Simulation summary

Formula	Symmetry	Method	Remark	Magnetic moment [μB per formula unit]
monoclinic Sc2TiO5	P21/c	hybrid DFT (HSE06)	-	0.00
rhombohedral AgCu2Co2	R3m	DFT (PBE)	another spin order may be lower	3.35
monoclinic SrHf8C2N8	P2/m	DFT (r2SCAN)	-	0.00
orthorhombic AgCoCl3	C2221	r2SCAN+rVV10	-	0.00
CoCrF6	P-1	r2SCAN+U	-	1.00
tetragonal LaTiAl2O6	P4/mmm	optB88-vdW	another spin order may be lower	1.0
tetragonal W5Mn3	I4/mmm	DFT (PBEsol)	doubtful; another spin order may be lower	0.76
trigonal Sr3Fe3NbSi2O14	P321	r2SCAN+U	-	5.00